Ni2RhSe6 in C2/m / r2SCAN+rVV10 / product of resistivity and electron mean free path along the least favourable axis 42.6 ×10⁻¹⁶ Ω m²
hexagonal LaNiPt in #187 / r2SCAN / product of resistivity and electron mean free path along the least favourable axis 29.4 ×10⁻¹⁶ Ω m²
tetragonal Sc2FeRu4RhB2 in #127 / r2SCAN / product of resistivity and electron mean free path along the least favourable axis 34.3 ×10⁻¹⁶ Ω m²
tetragonal ordered CaZn2In0.5Ga1.5 in #115 / r2SCAN / product of resistivity and electron mean free path along the least favourable axis 15.9 ×10⁻¹⁶ Ω m²